First-principles data

Formula & Space group & Case & Method & Remark & Result \\
\hline
rhombohedral F6 Mn1 Pt1 & No. 148 & T = 600 K & r2SCAN+U & - & lattice component of thermal conductivity (κ$_{l}$) 3.1 W/m-K; k$_{L}$ (no isotope scattering) 3.1 W/m-K; phonon thermal conductivity for a grain size of 100 nm 2.7 W/m-K; thermal diffusivity due to phonons 1.0 mm²/s; constant-volume volumetric heat capacity ρc_v 2.97 MJ/(m³ K); heat-capacity-weighted phonon–phonon linewidth in per cent of frequency 7.2 \\
monoclinic Cr1 S6 Ti2 & No. 12 & T = 600 K & r2SCAN+rVV10 & metallic, and in good metals electrons carry most of the heat; the lattice part leaves out scattering by electrons, so may be too high & lattice component of thermal conductivity (κ$_{l}$) 4.7 W/m-K; k$_{L}$ (no isotope scattering) 4.7 W/m-K; phonon thermal conductivity for a grain size of 100 nm 3.5 W/m-K; thermal diffusivity due to phonons 2.2 mm²/s; constant-volume volumetric heat capacity ρc_v 2.10 MJ/(m³ K); heat-capacity-weighted phonon–phonon linewidth in per cent of frequency 3.9 \\
hexagonal Be1 Cr1 Er3 S7 & No. 173 & T = 600 K & r²SCAN & - & a-axis lattice thermal conductivity 0.73 W/m-K; LTC along the b-axis 0.73 W/m-K; c-axis phonon thermal conductivity k$_{ph}$ 1.5 W/m-K \\
Co2(TeO3)F2 & Pnma & at 300 K & r2SCAN+U & - & a-axis lattice thermal conductivity 3.6 W/m-K; LTC along the b-axis 5.6 W/m-K; c-axis phonon thermal conductivity k$_{ph}$ 3.3 W/m-K \\
tetragonal Ag1 Al1 O4 Zn2 & No. 121 & T = 300 K & r²SCAN & - & lattice component of thermal conductivity (κ$_{l}$) 4.3 W/m-K; k$_{L}$ (no isotope scattering) 4.4 W/m-K; phonon thermal conductivity for a grain size of 100 nm 3.3 W/m-K; thermal diffusivity due to phonons 1.6 mm²/s; constant-volume volumetric heat capacity ρc_v 2.65 MJ/(m³ K); heat-capacity-weighted phonon–phonon linewidth in per cent of frequency 2.4 \\
FeAs2O6 & C2/m & at 300 K & r2SCAN+U & - & lattice component of thermal conductivity (κ$_{l}$) 17 W/m-K; k$_{L}$ (no isotope scattering) 17 W/m-K; phonon thermal conductivity for a grain size of 100 nm 11 W/m-K; thermal diffusivity due to phonons 6.2 mm²/s; constant-volume volumetric heat capacity ρc_v 2.80 MJ/(m³ K); heat-capacity-weighted phonon–phonon linewidth in per cent of frequency 0.94 \\
rhombohedral B2 Ca1 O6 Ti1 & No. 148 & T = 600 K & r²SCAN & - & a-axis lattice thermal conductivity 5.3 W/m-K; LTC along the b-axis 5.3 W/m-K; c-axis phonon thermal conductivity k$_{ph}$ 3.1 W/m-K \\
Y2NiRuO6 & P21/c & at 600 K & r2SCAN+U & - & a-axis lattice thermal conductivity 3.0 W/m-K; LTC along the b-axis 3.6 W/m-K; c-axis phonon thermal conductivity k$_{ph}$ 3.3 W/m-K \\